Ag₃ReI₂Br₆ (C2/m) by r2SCAN+rVV10 -> energy above hull 18 meV/atom, cohesive energy 2.79 eV/atom, states at Fermi level 0.37 per eV per atom, unenhanced Sommerfeld coefficient 10.6 mJ/(mol K²), density 6.04 g/cm³, formation energy with spin-orbit coupling -0.340 eV/atom
ScPdZn11 (C2/m) by r²SCAN -> energy above hull 24 meV/atom, cohesive energy 2.11 eV/atom, states at Fermi level 0.36 per eV per atom, unenhanced Sommerfeld coefficient 11.0 mJ/(mol K²), density 7.50 g/cm³